DFT results

| compound | space group | method | total magnetic moment [μB/formula unit] |
|---|---|---|---|
| tetragonal AcMgCdAl2 | P4_2/mmc | PBEsol | 0.00 |